Calculated properties

r2SCAN run on Ca2AgSn (space group P4/mmm) finished: volume of the conventional unit cell = 106.3 Å³, number of atoms in the cell = 4
r²SCAN+rVV10 run on AlBeHgCuTe4 (space group Pc, #7) finished: unit cell volume (16 atoms) = 437.8 Å³
r2SCAN run on VHfTa2C3 (space group Cm, #8) finished: volume of the unit cell = 172.1 Å³, number of formula units Z = 2
PET-MAD-S 1.6 (machine-learned potential) run on AuTa (space group Cmme, #67) (remark: doubtful: it relaxed to a cell whose proportions differ from the given one's by over 8%) finished: unit cell volume (Z = 4) = 141.1 Å³, volume per atom = 17.63 Å³
SevenNet-0 (machine-learned potential) run on Ga4AsBi3 (space group I-42m, #121) finished: cell volume (16 atoms) = 490.8 Å³
r2SCAN run on YCoNiB2 (space group I-4m2) finished: volume of the conventional unit cell = 117.1 Å³, number of atoms in the cell = 10, volume per atom = 11.71 Å³
PBEsol run on InAu3Mg4 (space group P4/mmm, #123) finished: unit cell volume = 146.2 Å³, number of atoms in the cell = 8
OFR2 run on zinc blende GaP finished: unit cell volume (8 atoms) = 160.2 Å³, volume per atom = 20.02 Å³
r2SCAN run on MgCrO4 (space group Cmcm) finished: volume of the unit cell (Z = 4) = 289.4 Å³, volume per atom = 12.06 Å³
PW91 run on hexagonal CdTe finished: volume of the unit cell (4 atoms) = 142.9 Å³
PBEsol run on KGeSb (space group P3m1) finished: unit-cell volume = 93.73 Å³, number of formula units Z = 1
HSE06+D3(BJ) run on RuOCl2 (space group Immm, #71) finished: unit cell volume = 143.4 Å³, number of formula units Z = 2
r2SCAN run on T′-phase CuLa2O4 finished: unit-cell volume (14 atoms) = 201.2 Å³
r²SCAN+rVV10 run on PbHgSe2 (space group P3m1) finished: volume of the conventional unit cell = 134.0 Å³, number of formula units Z = 1, volume per atom = 33.49 Å³
r2SCAN run on MgSc2H2 (space group I4/mmm, #139) finished: unit cell volume = 145.8 Å³, number of atoms in the cell = 10
r2SCAN run on NiZr2Hf8Sb5 (space group I422, #97) finished: cell volume = 666.2 Å³, number of atoms in the cell = 32, volume per atom = 20.82 Å³